Computed values

Task: estimate the HISS result for Ti5AlMo3Ni3 in Cmm2.
Answer: unit cell volume 343.1 Å³ and number of atoms in the cell 24

Task: estimate the HSE06 result for LiPoO2Br in P21/m.
Answer: unit cell volume 187.7 Å³ and number of atoms in the cell 10

Task: estimate the r2SCAN result for LuNi in Pnma, orthorhombic.
Answer: unit cell volume (Z = 4) 148.2 Å³

Task: estimate the r2SCAN result for CsRb2I3 in P-3m1.
Answer: unit cell volume (6 atoms) 320.4 Å³

Task: estimate the PBEsol result for BZrN₂Cl in I4̄m2, tetragonal.
Answer: unit cell volume 135.2 Å³ and number of atoms in the cell 10

Q: What does PBEsol give for MgSnBi₂ in I4̄2d, tetragonal?
A: The unit cell volume is 596.7 Å³ and the number of formula units Z is 4.

Task: estimate the PBE result for dinickel boride (Ni₂B) in I4/mcm, tetragonal.
Answer: unit cell volume 106.1 Å³ and number of atoms in the cell 12

Task: estimate the r2SCAN result for Hf₃In₂Ga in Pmm2, orthorhombic.
Answer: unit cell volume 1585 Å³, number of atoms in the cell 78 and volume per atom 20.32 Å³